Computed values

Compound  Space group  Theory  Net moment per formula unit [μB]
La3MgN  Pm-3m  PBEsol  0.00